DFT results

Calculations on HP-clinoenstatite magnesium metasilicate (under biaxial strain of +1% in the (100) plane) with mBEEF yield a strong-absorption onset (α = 10 μm⁻¹) of 7.532 eV, an optical reflectivity at a wavelength of 589 nm of 5.788 %, a refractive index at 589 nm of 1.634, an absorption index k at 589 nm of 0.000, a refractive index at 193 nm of 1.841 and an absorption index k at 193 nm of 0.027. In experiments on unstrained MgSiO3 (clinoenstatite, P21/c), the refractive index is 1.66 (at 589 nm).
With rev-vdW-DF2, we obtain for CuF₃ (copper trifluoride) in C2/m a strong-absorption onset (α = 10 μm⁻¹) of 1.638 eV, an optical reflectivity at a wavelength of 589 nm of 23.71 %, a refractive index at 589 nm of 2.602, an absorption index k at 589 nm of 0.817, a refractive index at 193 nm of 1.045 and an absorption index k at 193 nm of 0.000.
With DFT-PBEsol, we obtain for cubic trisilicon tetranitride (under biaxial strain of +3% in the (111) plane, other dimensions fixed) a strong-absorption onset (α = 10 μm⁻¹) of 5.256 eV, an optical reflectivity at a wavelength of 589 nm of 17.46 %, a refractive index at 589 nm of 2.435, an absorption index k at 589 nm of 0.000, a refractive index at 193 nm of 3.271 and an absorption index k at 193 nm of 0.650. In experiments on unstrained Si3N4 (amorphous), the refractive index is 2.06 (at 436 nm).
With GW (G0W0@PBEsol), we obtain for BrClCsNaO₈ in R3m a strong-absorption onset (α = 10 μm⁻¹) of 8.869 eV, an optical reflectivity at a wavelength of 589 nm of 4.526 %, a refractive index at 589 nm of 1.540, an absorption index k at 589 nm of 0.000, a refractive index at 193 nm of 1.644 and an absorption index k at 193 nm of 0.000.
Calculations on CsKCa2Sb2 in P4mm (on the lattice of CsKCa2Bi2) with hybrid DFT (HSE06) yield a strong-absorption onset (α = 10 μm⁻¹) of 2.585 eV, an optical reflectivity at a wavelength of 589 nm of 24.54 %, a refractive index at 589 nm of 2.963, an absorption index k at 589 nm of 0.037, a refractive index at 193 nm of 0.870 and an absorption index k at 193 nm of 1.062.
Calculations on B₂Cs₄LiNaP₄ in Cm with DFT-PBEsol yield a strong-absorption onset (α = 10 μm⁻¹) of 2.043 eV, an optical reflectivity at a wavelength of 589 nm of 32.80 %, a refractive index at 589 nm of 3.541, an absorption index k at 589 nm of 0.676, a refractive index at 193 nm of 1.644 and an absorption index k at 193 nm of 1.310.
Calculations on Au₄S₆SeTe in P1 (at the lattice parameters of Ag₄TeSeS₆) with hybrid DFT (HSE06) yield a strong-absorption onset (α = 10 μm⁻¹) of 2.139 eV, an optical reflectivity at a wavelength of 589 nm of 34.42 %, a refractive index at 589 nm of 3.791, an absorption index k at 589 nm of 0.410, a refractive index at 193 nm of 2.110 and an absorption index k at 193 nm of 1.923.
Calculations on Cd₂CuGaTe₄ in Pmn2₁ with M11 yield a strong-absorption onset (α = 10 μm⁻¹) of 6.092 eV, an optical reflectivity at a wavelength of 589 nm of 13.98 %, a refractive index at 589 nm of 2.195, a refractive index at 193 nm of 2.967 and an absorption index k at 193 nm of 0.344.
With rev-vdW-DF2, we obtain for InSeBr in P3m1 a strong-absorption onset (α = 10 μm⁻¹) of 2.272 eV, an optical reflectivity at a wavelength of 589 nm of 29.03 %, a refractive index at 589 nm of 3.321, an absorption index k at 589 nm of 0.211, a refractive index at 193 nm of 1.598 and an absorption index k at 193 nm of 1.478.
With DFT (r2SCAN), we obtain for Pb2AlTaO6 in P4/mmm a strong-absorption onset (α = 10 μm⁻¹) of 3.812 eV, an optical reflectivity at a wavelength of 589 nm of 19.41 %, a refractive index at 589 nm of 2.575, an absorption index k at 589 nm of 0.001, a refractive index at 193 nm of 2.347 and an absorption index k at 193 nm of 1.658.
Calculations on Cs₆NbPo₈Ta in P-43m with DFT-PBEsol yield a strong-absorption onset (α = 10 μm⁻¹) of 1.630 eV, an optical reflectivity at a wavelength of 589 nm of 27.35 %, a refractive index at 589 nm of 2.894, an absorption index k at 589 nm of 0.878, a refractive index at 193 nm of 1.292 and an absorption index k at 193 nm of 1.303.
Calculations on AsCdCs₂H in P2₁/m with mBJ yield a strong-absorption onset (α = 10 μm⁻¹) of 2.529 eV, an optical reflectivity at a wavelength of 589 nm of 19.81 %, a refractive index at 589 nm of 2.604, an absorption index k at 589 nm of 0.000, a refractive index at 193 nm of 1.558 and an absorption index k at 193 nm of 1.194.
With DFT (r2SCAN), we obtain for BiCs₄O₅P in Cm a strong-absorption onset (α = 10 μm⁻¹) of 2.215 eV, an optical reflectivity at a wavelength of 589 nm of 18.37 %, a refractive index at 589 nm of 2.490, an absorption index k at 589 nm of 0.150, a refractive index at 193 nm of 1.894 and an absorption index k at 193 nm of 0.739.
Calculations on Cd₂F₇K₃ in I4/mmm (at the lattice parameters of K₃Zn₂F₇) with DD-RSH-CAM yield a strong-absorption onset (α = 10 μm⁻¹) of 11.70 eV, an optical reflectivity at a wavelength of 589 nm of 2.505 %, a refractive index at 589 nm of 1.376, an absorption index k at 589 nm of 0.000, a refractive index at 193 nm of 1.412 and an absorption index k at 193 nm of 0.000.